[SCAN] lanthanum digermanide (I4/mmm, No. 139): electronic DOS in a window of about ±0.2 eV centered on the Fermi energy = 0.418 states/eV per atom, mean Fermi speed = 7.190 10⁵ m/s
[PBE+D3(BJ)] MoSeTe, sheet, two layers, turned 180°, Te over Mo: interlayer binding energy of the bilayer = 0.580 J m⁻²